DFT results

CoGeMg (P4/nmm) | r2SCAN meta-GGA | interband ε2 (3 eV) 8.6 | interband ε2 (5 eV) 7.5
B2CaCoRh (I-4m2) | r2SCAN meta-GGA | mean Bader charge (Ca) 1.44 e | mean Bader charge (Co) -0.06 e | mean Bader charge (Rh) -0.67 e | mean Bader charge (B) -0.35 e